First-principles data

[BLYP] TiWInC [P-6m2, No. 187]: volume = 16 Å³ per atom
[r2SCAN+D3(BJ)] PS2 [C2/m, No. 12]: volume = 19 Å³ per atom
[LAK] TiP-type MoC: volume = 11 Å³ per atom
[DFT-r2SCAN] Nb2V3Al [R-3m], -1.2% biaxial strain in the (11-20) plane: volume = 15 Å³ per atom